DFT results

Formula & Symmetry & System & Method & Mean LTC at 300 K and 20 nm grain size from BTE calculations with the HSE06 hybrid functional after changing one element's atomic mass [W m⁻¹ K⁻¹] \\
\hline
Al2WO6 & P42/mnm & temperature: 300, grain: 20, mass of: W, mass: 96.0 & Boltzmann equation in the hybrid HSE06, with W's mass set to 96 & 6.07 \\